Crystal & Symmetry & System & Method & Result \\
\hline
CoKO2 & P4/nmm & 600 K & r²SCAN+U & a-axis lattice thermal conductivity 4.8 W/mK; lattice thermal conductivity along [010] 4.8 W/mK; κL along c 2.6 W/mK \\
AlCu2Ga3O8 & R-3m & - & DFT-HSE06 & magnetization M 0.14 Bohr magnetons per atom \\
Bi3La8SeTe4 & R-3m & neutral missing La atom (next to 3 Bi and 3 Te), 32-atom host supercell & DFT-PBEsol & electronic DOS in a window of about ±0.4 eV centered on the Fermi energy 0.485 states/eV per atom \\
CoNi3Sc2 & R-3m & - & DFT-r2SCAN & Sc 3d contribution to N(EF) in states per eV per Sc atom 0.43; Co 3d contribution to N(EF) in states per eV per Co atom 0.74; Ni 3d contribution to N(EF) in states per eV per Ni atom 0.43 \\
GeS4Zn2 & I-42m & - & DFT-HSE06 & optical permittivity ε_opt 5.16; refr. index 2.27; linear birefringence 0.039; optical reflectivity at photon energies below Eg 0.151; electronic contribution to the polarizability 20.6 Å³ per formula unit \\
SbTe7Y4 & P-4m2 & - & r²SCAN+rVV10 & R at λ = 450 nm 37 %; R at λ = 550 nm 29 %; R at λ = 633 nm 29 %; R at λ = 650 nm 31 % \\
CrGd2O7Sb & Imma & - & r²SCAN+U & average chromium spin moment with its induced spin polarisation included 3 Bohr magnetons \\
Zr2TiO6 & Pbcn & - & r²SCAN, of the electrons alone, at long wavelengths & linear birefringence 0.169; refr. index 2.327 \\
CuO3W & C2/m & - & DFT-r2SCAN & density 7.59 g/cm^3; energy above the convex hull of competing phases 242 meV atom⁻¹; cohesive energy 5.69 eV per atom \\
BAs(110) (F-43m)/CaF2(111) (Fm-3m) interface & - & - & r²SCAN+rVV10 & work of separation 0.63 J/m2; shortest interatomic distance across the interface 1.47 angstrom; interface dipole potential 1.92 eV \\
AsCr2LiO6 & R3 & - & r²SCAN+U & DOS effective mass md* of the conduction band 2.8 m0; effective density of states at the conduction band edge at room temperature 1.1e+20 cm^-3; energy separation to the next conduction band of the same spin 0.35 eV; spin splitting between the conduction band edges 0.45 eV; effective hole mass 8.2 m0; mh* (DOS) 13 m0 \\
CaI8In3Tl3 & R-3m & - & r²SCAN+rVV10 & main component Vzz of the EFG tensor at Tl 3.51 ×10²¹ V/m²; Tl quadrupolar asymmetry parameter ηQ 0.43; main component Vzz of the EFG tensor at Ca 0.064 ×10²¹ V/m²; Ca quadrupolar asymmetry parameter ηQ 0.00; Ca quadrupolar coupling constant CQ (absolute value) 0.063 MHz; highest ν_NQR(Ca) 0.014 MHz \\